Formula & Space group & Case & Functional & Result \\
\hline
H$_4$MgSr & Cmc2$_1$, no. 36 & (010) slab, thickness t = 6.6 Å & sX-LDA & computed band gap 3.5 eV \\
Ce$_3$NpRb$_4$S$_8$ & R$\bar{3}$m, no. 166 & - & r2SCAN+rVV10 & spacing between the uppermost valence band and the next one of like spin 0.00 eV; absolute energy difference between the majority- and minority-spin VBMs 2.15 eV \\